Simulation summary

Compound; Space group; System; Functional; Remark; Result
NiAuBi2; P-3m1, #164; -; DFT-LDA; "doubtful: differences from other cells or methods may come from unequal k-meshes, smearings or other settings; without LO-TO splitting"; top zone-centre optical mode 189 cm⁻¹
K2CaCr2O8·2H2O; P-1, #2; -; r²SCAN; -; volume per atom 13.3 A^3/atom
TiNiAu2; Pmmn; -; r²SCAN; -; "elastic stiffness C44 48.8 GPa; elastic stiffness C55 46.8 GPa; elastic stiffness C66 42.3 GPa"
karelianite (V2O3); -; -; r²SCAN; -; lowest optical phonon frequency at Γ (imaginary shown as negative) 163.2 cm⁻¹
CaZnO2; I41/amd, #141; -; rigid-ion Morse (force field); -; lowest optical phonon frequency at Γ (imaginary shown as negative) -151.3 cm⁻¹
Sr2Ti3O8; C2/m, #12; titanium-site chromium, 4h site at (0, 0.27, 0.5); r2SCAN with HSE06 band edges; -; "ε(+2/+1) − E_v 1.50 eV; E_c − ε(+2/+1) 2.99 eV; ε(+1/0) − E_v 2.00 eV; E_c − ε(+1/0) 2.50 eV; ε(0/−1) − E_v 2.32 eV; E_c − ε(0/−1) 2.17 eV"
CaFe3F9; P21/m, #11; -; HSE; -; calculated E_g 1.64 eV
Na6Hg3F14; P3, #143; -; r²SCAN; -; "avg. Bader vol. (Na) 8.2 Å^3; avg. Bader vol. (Hg) 19.8 Å^3; avg. Bader vol. (F) 16.8 Å^3"
Mg2FeWO6; P1, #1; -; r2SCAN+U; -; volume per atom 10.7 A^3/atom
Cs2ZnSn; Cmcm, #63; -; HSE; -; calculated E_g 1.06 eV
Li2AuSb; F-43m, #216; 197Au Mössbauer spectrum; r²SCAN; -; Mössbauer quadrupole splitting of gold 0.00 mm/s
Nb4Ni5Sn5; I-4, #82; -; r²SCAN; -; compression modulus 138 GPa